DFT results

* Al3CuPtCo (Cmmm): PET-OMat-S (machine-learned potential) lowest optical phonon frequency at Γ (imaginary shown as negative) 50.82 1/cm
* SnCuNi2 (I4/mmm), under biaxial strain of +1% in the (001) plane: DFT (PBEsol) lowest optical phonon frequency at Γ (imaginary shown as negative) 150.8 1/cm